First-principles data

the Tl (10-10)/single-layer MoSSe (Se side down) contact was studied in r2SCAN+rVV10, where its unrelaxed work of separation W_sep equals 0.418 J/m2, its interfacial spacing equals 3.069 Å, its work function Φ of the contact equals 3.654 eV and its vacuum level change (sheet-covered minus bare surface) equals 1.213 eV.
Within r2SCAN+rVV10, the Sb (01-12)/single-layer SnSe2 contact is found to have an unrelaxed work of separation W_sep of 0.363 J/m2 and a work function Φ of the contact of 4.355 eV.
the Ni (100)/single-layer antimonene contact was studied in r2SCAN+rVV10, where its unrelaxed work of separation W_sep equals 1.902 J/m2, its interfacial spacing equals 2.156 Å, its work function Φ of the contact equals 5.062 eV and its vacuum level change (sheet-covered minus bare surface) equals -0.627 eV.
Within r2SCAN+rVV10, monolayer antimonene on WSi2(110) (remark: the sheet didn't stay whole) is found to have an unrelaxed work of separation W_sep of 1.773 J/m2, an interfacial spacing of 2.599 Å and a work function Φ of the contact of 4.275 eV.
Within r2SCAN+rVV10, monolayer WSe2 on Cr(100) is found to have an unrelaxed work of separation W_sep of 1.69 J/m2, an interfacial spacing of 2.39 Å, a work function Φ of the contact of 4.17 eV and a vacuum level change (sheet-covered minus bare surface) of -0.0616 eV.
Within r2SCAN+rVV10, the Ni (100)/single-layer WSe2 contact is found to have an unrelaxed work of separation W_sep of 1.23 J/m2, an interfacial spacing of 2.23 Å, a work function Φ of the contact of 5.08 eV and a vacuum level change (sheet-covered minus bare surface) of -0.787 eV.
Within r2SCAN+rVV10, monolayer MoSe2 on Ru(10-11) is found to have an unrelaxed work of separation W_sep of 1.490 J/m2, an interfacial spacing of 2.269 Å, a work function Φ of the contact of 5.076 eV and a vacuum level change (sheet-covered minus bare surface) of -0.493 eV.
the Au (111)/single-layer TiS3 contact was studied in r2SCAN+rVV10, where its unrelaxed work of separation W_sep equals 0.651 J/m2, its interfacial spacing equals 2.809 Å, its work function Φ of the contact equals 5.279 eV and its vacuum level change (sheet-covered minus bare surface) equals -0.284 eV.